First-principles data

Calculations on InSbSe [Pnma] with G₀W₀@r2SCAN, with spin-orbit coupling where it matters, at 300 K yield an electron DOS effective mass (G0W0) of 0.27 m_e.
With G₀W₀@r2SCAN, with spin-orbit coupling where it matters, at 300 K, we obtain for K2BiTaO6 [Fm-3m] an electron DOS effective mass (G0W0) of 0.57 m_e.